First-principles data

NbNi2 (space group Immm, no. 71); r²SCAN; density of states within about 0.4 eV of the Fermi energy 0.697 states/eV per atom
CuH3IO6·H2O (space group P212121); r2SCAN+rVV10; spacing between the uppermost valence band and the next one of like spin 0.00 eV
HfZrS2Se2 (space group Cm, no. 8); HSE06; computed Eg 1.36 eV
EuRu2P2 (space group I4/mmm, no. 139); r²SCAN; volume per atom 17.4 Å^3/atom
CuMgMn3O8 (space group Cm, no. 8); r2SCAN+U; effective mass mn* for electrons 2° away from the a axis 3.4 mₑ; me* along b 6.1 mₑ; me* at 2° from the ab-plane normal 19 mₑ
La5YSc2O12 (space group P1, no. 1); r²SCAN; computed Eg 4.57 eV
Y5Si3/c-BN(110) interface; r²SCAN; γ_int 2.92 J/m²
AlV3O9 (space group C2/c); r²SCAN; principal component of the electric field gradient at the aluminum site 0.64 ×10²¹ V/m²; Al quadrupolar asymmetry parameter ηQ 0.74; abs(CQ) for Al 2.26 MHz; highest zero-field quadrupole resonance frequency of the Al nuclei 0.625 MHz